Crystal  Space group  Case  Method  γ [mJ/(mol K²)]
PdPt2AgO6  Cmmm  +2.4% biaxial strain in the (001) plane  PBEsol+DMFT  13.99
tetragonal Co4 Ni1 Pd1 Sc6  I4/mmm, No. 139  -  PBEsol+DMFT  38.22
monoclinic Se8 Sn1 V2 Zr1  C2, No. 5  nanosheet, 2-layer stack  PBEsol+DMFT  31.61
tetragonal Ca1 Co1 Ge2 Ni1  I-4m2, No. 119  under biaxial strain of -2% in the (001) plane  PBEsol+DMFT  12.980